Calculated properties

| formula | symmetry | theory | 450 nm reflectance [%] | 550 nm reflectance [%] | 633 nm reflectance [%] | 650 nm reflectance [%] |
|---|---|---|---|---|---|---|
| LaNi3In6 | Pmmn | r²SCAN | 52 | 53 | 54 | 55 |